DFT results

Zr3Ru2Pt in P4/mmm by r²SCAN -> G-modulus 56.8 GPa, Young's modulus E 155 GPa, Poisson's ratio 0.36, density ρ 10.5 g cm⁻³, bulk modulus under hydrostatic loading 186 GPa, universal anisotropy index A^U 0.26